Computed values

We ran r2SCAN with HSE06 band edges on a Cl-for-O substitution in alarsite (AlAsO4) (6c site (0.12, 0.71, 0.79), most favorable growth conditions for this defect) and found that its formation energy for EF in the middle of the band gap is 1.74 eV. When Cu vacancy in KCu2NbSe4 (Ama2) (site 4b at 0.25 0.39 0.25, in the growth that favours it most) is calculated with r2SCAN+rVV10 with HSE06 band edges, the formation energy for EF in the middle of the band gap is 0.14 eV. When a Mg-on-Ca antisite defect in Ca2Mg(PO4)2·2H2O (P-1) (under the most favorable growth conditions for the defect) is calculated with r2SCAN with HSE06 band edges (remark: further charges may be stable), the formation energy for EF in the middle of the band gap is 0.54 eV. When a Se-on-Zn antisite defect in defect chalcopyrite ZnAl2Se4 (under the most favorable growth conditions for the defect) is calculated with r2SCAN with HSE06 band edges (remark: further charges may be stable), the formation energy for EF in the middle of the band gap is 1.33 eV.